| Compound | Symmetry | System | Method | Result |
|---|---|---|---|---|
| LiGaSb | P63mc | on the lattice of LiGaGe | PBEsol | resistivity times mean free path, ρλ (along c) 9.423 10⁻¹⁶ Ω m² |
| Zr-Ru-Bi compound Zr6RuBi2 | P-62m | - | r2SCAN | phonon-limited resistivity at 300 K along the best direction in r2SCAN 82.49 μΩ cm; ratio of the highest to the lowest resistivity by direction in r2SCAN 4.17; phonon-limited resistivity at 77 K by Ziman's formula in r2SCAN 35.64 μΩ cm; rise of the phonon-limited resistivity with temperature at 300 K in r2SCAN 0.34 % per K; Drude lifetime of the electrons at 300 K in r2SCAN 3.2 fs; plasma energy in r2SCAN 3.01 eV |
| NaTlO2 | R-3m | - | r2SCAN | density 8.02 g/cm³; energy above competing phases -151 meV/atom; cohesive energy 3.42 eV/atom |
| barium neodymium gallium oxide Ba2NdGaO5 | P2_1 | - | r2SCAN | energy of formation -2.9 eV/atom |